First-principles data

Calculations on strontium hydroxide (Sr(OH)2) (space group No. 62) with r2SCAN with HSE06 band edges (remark: only lower bounds) yield a p type limit above valence band of 1.66 eV and a n type limit below conduction band of 1.54 eV.

With r²SCAN, we obtain for CuMnHfSe4 (space group No. 74) an elastic constant (C44) of 33.8 GPa, an elastic constant (C55) of 30.0 GPa and an elastic constant (C66) of 17.8 GPa.